First-principles data

[r²SCAN] orthorhombic PtSc [Pnma, #62]: ε1 at 633 nm = 3.0, imaginary dielectric function ε2(633 nm) = 16